SrLu2O4 (strontium lutetium oxide) [#63], free carriers (electrons) by r2SCAN + SOC → thermoelectric power at 900 K and a carrier density of 1e+18 cm⁻³ -591 μV K⁻¹, thermoelectric power at 900 K and a carrier density of 1e+19 cm⁻³ -394 μV K⁻¹, thermoelectric power at 900 K and a carrier density of 1e+20 cm⁻³ -204 μV K⁻¹, thermoelectric power at 900 K and a carrier density of 1e+21 cm⁻³ -64 μV K⁻¹
Ti2IrAl3 [#194], neutral Ir on the Ti site, 36-atom cell, from the pure elements by LDA (remark: doubtful: it includes the strain energy of another functional's geometry) → formation energy E_f -0.21 eV
NdNiSn [#62] by r²SCAN → shear modulus 35.0 GPa, Young's modulus E 92.2 GPa, lateral contraction ratio ν 0.32, volumetric mass density 8.21 g/cm3, K 84.4 GPa, universal anisotropy factor A_U 1.6
CoSeS [#31], spins ferromagnetic by r²SCAN → density of states N(E) averaged over approximately E_F ± 0.4 eV 0.356 states/eV per atom, spin polarization near the Fermi level 74.93 %, max. atomic spin moment m_s 0.998 μ_B
ordered Sr0.5Ca0.5O [#141], Sr-site vacancy, in the growth that favours it most by r2SCAN with HSE06 band edges → formation energy (charge +1, Fermi level at VBM) 3.51 eV, formation energy (charge -1, Fermi level at VBM) 4.08 eV, formation energy (charge -2, Fermi level at VBM) 5.56 eV
K2ZrF6 (potassium hexafluorozirconate) [#63] by r²SCAN → main component V_zz of the EFG tensor at K 0.53 ×10²¹ V/m², η of the EFG at K 0.17, size of the K NMR quadrupolar coupling C_Q 0.776 MHz, maximum potassium nuclear quadrupole resonance (NQR) frequency 0.390 MHz, main component V_zz of the EFG tensor at Zr -8.28 ×10²¹ V/m², η of the EFG at Zr 0.78
CsGeI2Br [#8] by r2SCAN+rVV10 → size of the Ge NMR quadrupolar coupling C_Q 10.2 MHz, maximum germanium nuclear quadrupole resonance (NQR) frequency 1.70 MHz, main component V_zz of the EFG tensor at I 44.3 ×10²¹ V/m², η of the EFG at I 0.03, size of the I NMR quadrupolar coupling C_Q 737 MHz, maximum iodine nuclear quadrupole resonance (NQR) frequency 221 MHz
(10-10) Hf9W4Se surface [#194] by r²SCAN → electron work function 3.43 eV
Sc2ZnAl3 [#166] by PET-OMat-S (machine-learned potential) → minimum optical phonon frequency ω_min at the Γ point (imaginary modes negative) 116.0 cm⁻¹
HfAs2O5 [Pbcn] by HSE → calculated minimum direct energy gap 4.07 eV, calculated E_g^SOC 4.04 eV
Co7Ga3 [C2/m] by r²SCAN (remark: metallic, and in good metals electrons carry most of the heat) → B/G ratio 2.07, longitudinal wave velocity 5.82 km s⁻¹, transverse sound velocity 3.15 km s⁻¹, average acoustic velocity 3.52 km s⁻¹, Debye temp. 463 K, κ_L,min 1.3 W/m-K
Au5Al3 [#123] by r²SCAN → bulk modulus B_0 142 GPa